First-principles data

[PBEsol+DMFT at 600 K with a fixed double counting] V2Co10PdPt3 [No. 25], double counting: fixed, kelvin: 600: magnetic ions' share of the states at the poorer edge of the gap by DMFT, taken as 0 if there is no gap or a wide band sets it = 0.0 %